When triclinic AgIBr in P-1 is calculated with r2SCAN meta-GGA, the width of the transparency window above the lowest plasmon is 1.51 eV, the width of the hyperbolic energy window is 1.74 eV, the metric chroma (C*) is 22, the L* value is 70, the CIE a* is -2 and the b* (yellowness/blueness) is 21.
We ran r²SCAN+rVV10 on tetragonal LiSrPo3 in P4/nmm and found that its width of the transparency window above the lowest plasmon is 0.07 eV, its width of the hyperbolic energy window is 2.31 eV, its metric chroma (C*) is 46, its L* value is 83, its CIE a* is -9 and its b* (yellowness/blueness) is 45.
When orthorhombic Cs2Au in Cmcm is calculated with r2SCAN meta-GGA, the width of the transparency window above the lowest plasmon is 0.00 eV, the width of the hyperbolic energy window is 0.00 eV, the metric chroma (C*) is 12, the L* value is 46, the CIE a* is 6 and the b* (yellowness/blueness) is -11.
When Na2SnBi in P4/mmm is calculated with r²SCAN+rVV10, the width of the transparency window above the lowest plasmon is 0.02 eV, the width of the hyperbolic energy window is 1.15 eV, the metric chroma (C*) is 3, the L* value is 87, the CIE a* is -1 and the b* (yellowness/blueness) is -3.